Within r²SCAN+rVV10, C2H10Ga2Ge4N2O12 (space group P-1, no. 2) is found to have a compression modulus of 45 GPa.
Ti3GaO (space group Cmcm) was studied in r2SCAN, where its compression modulus equals 166 GPa.
Within SevenNet-l3i5 (machine-learned potential), VKSe2O8 (space group C2/m, no. 12) is found to have a compression modulus of 28 GPa.
HgZnTe2 (space group Pmn21) was studied in r²SCAN+rVV10, where its compression modulus equals 47 GPa.
Ga2In3As4Sb (space group R3m, no. 160) was studied in PBEsol, where its compression modulus equals 55 GPa.
Within r2SCAN, Mo2Cs3O6F3 (space group P6_3/mmc, no. 194) is found to have a compression modulus of 24 GPa.
Au6MgAl (space group Fm-3m) was studied in EAM (force field), where its compression modulus equals 138 GPa.
Au3Tm (space group Pmmn, no. 59) was studied in r2SCAN, where its compression modulus equals 123 GPa.